Simulation summary

Crystal, Space group, Theory, Convex hull distance ΔE_hull [meV per atom], Cohesive energy E_c [eV atom⁻¹], Volumetric mass density [g/cm³], ΔH_f (incl. SOC) [eV atom⁻¹]
NaMgIrH6, P-43m, r²SCAN, 0.0, 3.13, 5.02, -0.470